Compound; Symmetry; System; Method; Mean radial shift ⟨Δr⟩ of the defect's first neighbours (negative if inward) [Å]; max. displacement of host atoms [Å]
ordered YSc0.5Al0.5N2; No. 10; neutral yttrium-site vacancy (site 1 of 2), 32-atom cell; PBE; 0.091; 0.267
Zn3S2Se; No. 156; neutral sulfur-on-zinc antisite (site 5 of 6), 36-atom cell; PBEsol; 0.095; 0.262
ordered Hf0.5Zr0.25Ti0.25N; No. 160; neutral titanium-on-hafnium antisite (site 2 of 2), 32-atom cell; PBEsol; -0.020; 0.028
Ge2SiN4; No. 6; neutral nitrogen-site vacancy (site 2 of 8), 42-atom cell; PBEsol; -0.119; 0.226
MgY; P-6m2; neutral Y vacancy (next to 3 Mg and 9 Y), 24-atom cell; r2SCAN; -0.015; 1.034
hexagonal WO3; P6/mmm; neutral O vacancy (site 2 of 2), 24-atom cell; PBEsol; 0.111; 0.111
delafossite CoPdO2; -; neutral oxygen-site vacancy, 28-atom cell; PBEsol; -0.099; 0.193
MgCd2ZnSe4; I-4; neutral Cd vacancy (site 2 of 2), 32-atom cell; PBE; -0.033; 0.079
ordered Zr0.5Ti0.5Si; No. 26; neutral zirconium-site vacancy, 32-atom cell; PBEsol; -0.129; 0.171
TaBiN2S; No. 187; neutral sulfur-site vacancy (6-fold site), 30-atom cell; r2SCAN; -0.014; 0.113
ordered GaSe0.5S0.5; No. 187; neutral gallium-site vacancy (next to 1 Ga and 3 Se), 32-atom cell; PBE+D3(BJ); -0.554; 1.200
IrWO6; No. 123; neutral oxygen-site vacancy (next to 2 Ir), 32-atom cell; r2SCAN; 0.176; 0.176
Ga4C3; R-3m; neutral C vacancy (4-fold site), 28-atom cell; PBEsol; -0.077; 0.223
ordered Ga0.2Al0.8Sb; No. 160; neutral gallium-site vacancy, 40-atom cell; PBEsol; -0.297; 0.431
InSc2YN4; No. 119; neutral indium-site vacancy, under -0.75% of biaxial strain in the (001) plane, 40-atom cell; PBEsol; 0.120; 0.132
ZrGe2Si3N8; No. 6; neutral nitrogen-site vacancy (site 7 of 8), 42-atom cell; PBEsol; -0.107; 0.446